Calculated properties

compound	space group	theory	result
Sc₄AuCu₂Cd	R3̄m, #166	SevenNet-0 (machine-learned potential)	second-order elastic constant C44 10.67 GPa; highest Gamma-point phonon wavenumber of the calculated cell 183.1 cm-1; polycrystalline Poisson's ratio ν (Hill average) 0.433; longitudinal wave speed cL in a polycrystal 3.900 km s⁻¹; polycrystalline shear wave velocity 1.339 km s⁻¹; Debye temperature ΘD from the average sound velocity 169.2 K
Nb3Au	Pm-3n	DFT-PBEsol	ΔHf -0.13 eV/atom